{"formula": "Zr4ZnC2Sb", "sg": "P-6m2", "xc": "DFT (r2SCAN)", "Vzz at the Zn nucleus [×10²¹ V/m²]": -10.8, "zinc electric field gradient (EFG) asymmetry parameter": 0.00, "Zn quadrupolar coupling constant CQ (absolute value) [MHz]": 31.7, "maximum zinc nuclear quadrupole resonance (NQR) frequency [MHz]": 9.52, "Vzz at the C nucleus [×10²¹ V/m²]": 0.08, "carbon electric field gradient (EFG) asymmetry parameter": 0.00}
{"formula": "K2CdFeCl6", "sg": "P-1", "xc": "r²SCAN+U+rVV10", "hole effective mass along [011] [m_0]": 4.2, "hole effective mass at 2° from [101] [m_0]": 4.6}